formula & symmetry & theory & remark & result \\
\hline
TiHfO$_{4}$ & P1 & DFT (r2SCAN) & - & largest phonon frequency in the Brillouin zone 819 cm^-1; frequency of the highest longitudinal optical (LO) mode at the Γ point 810 cm^-1; ⟨ω$_{ph}$⟩ 375 cm^-1; θ$_{D}$ (from mean phonon frequency) 719 K; widest gap in the phonon density of states 12 cm^-1; zero-point vibrational energy (ZPVE) 69.7 meV per atom \\
WMoTe4 & P-6m2 & r2SCAN+rVV10 & - & largest phonon frequency in the Brillouin zone 293 cm^-1; frequency of the highest longitudinal optical (LO) mode at the Γ point 293 cm^-1; ⟨ω$_{ph}$⟩ 152 cm^-1; θ$_{D}$ (from mean phonon frequency) 292 K; widest gap in the phonon density of states 12 cm^-1; zero-point vibrational energy (ZPVE) 28.3 meV per atom \\
SrP$_{8}$N$_{14}$ & Cmcm & DFT (r2SCAN) & - & largest phonon frequency in the Brillouin zone 1580 cm^-1; frequency of the highest longitudinal optical (LO) mode at the Γ point 1580 cm^-1; ⟨ω$_{ph}$⟩ 620 cm^-1; θ$_{D}$ (from mean phonon frequency) 1190 K; widest gap in the phonon density of states 10 cm^-1; zero-point vibrational energy (ZPVE) 115.3 meV per atom \\
YLaO$_{3}$ & P2$_{1}$/m & DFT (r2SCAN) & - & largest phonon frequency in the Brillouin zone 614 cm^-1; frequency of the highest longitudinal optical (LO) mode at the Γ point 610 cm^-1; ⟨ω$_{ph}$⟩ 292 cm^-1; θ$_{D}$ (from mean phonon frequency) 561 K; widest gap in the phonon density of states 16 cm^-1; zero-point vibrational energy (ZPVE) 54.4 meV per atom \\
Fe$_{2}$H$_{3}$P$_{3}$O$_{9}$ & P6$_{3}$/m & r2SCAN+U & - & largest phonon frequency in the Brillouin zone 2519 cm^-1; ⟨ω$_{ph}$⟩ 649 cm^-1; θ$_{D}$ (from mean phonon frequency) 1244 K; widest gap in the phonon density of states 1270 cm^-1; zero-point vibrational energy (ZPVE) 120.6 meV per atom; isochoric specific heat capacity (298 K) 0.701 J g⁻¹ K⁻¹ \\
VMg$_{2}$O$_{3}$ & Immm & r2SCAN+U & - & largest phonon frequency in the Brillouin zone 680 cm^-1; frequency of the highest longitudinal optical (LO) mode at the Γ point 680 cm^-1; ⟨ω$_{ph}$⟩ 382 cm^-1; θ$_{D}$ (from mean phonon frequency) 733 K; widest gap in the phonon density of states 0 cm^-1; zero-point vibrational energy (ZPVE) 71.0 meV per atom \\
KV5Se8 & Cm & DFT (r2SCAN) & may be too low, without LO-TO splitting & largest phonon frequency in the Brillouin zone 308 cm^-1 \\
EuLi$_{2}$GeS$_{4}$ & I-42m & DFT (r2SCAN) & - & largest phonon frequency in the Brillouin zone 444 cm^-1; frequency of the highest longitudinal optical (LO) mode at the Γ point 444 cm^-1; ⟨ω$_{ph}$⟩ 231 cm^-1; θ$_{D}$ (from mean phonon frequency) 442 K; widest gap in the phonon density of states 72 cm^-1; zero-point vibrational energy (ZPVE) 42.9 meV per atom \\